DFT results

* C12H17N3O2 (space group P-1): r²SCAN+rVV10 energy above hull 141 meV/atom, cohesive energy 4.70 eV/atom, density 1.30 g/cm³
* BaAsF5 (space group Pbcm): r²SCAN electron mass (along c) 1.1 m_e, electron mass (along b) 1.1 m_e, electron mass (along a) 1.3 m_e